Simulation summary

| Formula | Space group | Functional | Result |
|---|---|---|---|
| rhombohedral As3 K1 Mg4 | R3̄m, no. 166 | r2SCAN+rVV10 | energy above the hull (EAH) 19 meV atom⁻¹; cohesive energy of the solid 2.96 eV per atom; mass per unit volume 3.02 g/cm³ |
| triclinic C₁₇H₁₆O₃S | P1̄, no. 2 | r2SCAN+rVV10 | energy above the hull (EAH) 186 meV atom⁻¹; cohesive energy of the solid 5.03 eV per atom; mass per unit volume 1.48 g/cm³ |
| monoclinic Cl4 In1 Na1 Pb1 | P2₁/m, no. 11 | r2SCAN+rVV10 | energy above the hull (EAH) 120 meV atom⁻¹; cohesive energy of the solid 3.14 eV per atom; mass per unit volume 4.03 g/cm³; formation energy per atom including spin-orbit coupling -1.362 eV per atom |
| trigonal Cd1 O6 Sn1 Te1 | P321, no. 150 | DFT-r2SCAN | energy above the hull (EAH) 0.0 meV atom⁻¹; cohesive energy of the solid 4.07 eV per atom; mass per unit volume 6.67 g/cm³; formation energy per atom including spin-orbit coupling -1.436 eV per atom |